Simulation summary

K2Cu2NpTe4 [C2/m] by r²SCAN+rVV10 => V_zz(K) -0.58 ×10²¹ V/m², EFG asymmetry parameter η at the K site 0.12, K quadrupolar coupling constant C_Q (absolute value) 0.851 MHz, highest ν_NQR(K) 0.426 MHz, V_zz(Cu) -1.17 ×10²¹ V/m², EFG asymmetry parameter η at the Cu site 0.78